{"formula": "CsCl-type AgLi", "sg": "Pm-3m, no. 221", "xc": "WC", "remark": "doubtful", "Fermi velocity averaged over the Fermi surface [10⁵ m/s]": 8.779}
{"formula": "hcp Re", "case": "2.5 GPa", "xc": "DFT (PBEsol)", "remark": "doubtful", "Fermi velocity averaged over the Fermi surface [10⁵ m/s]": 5.210}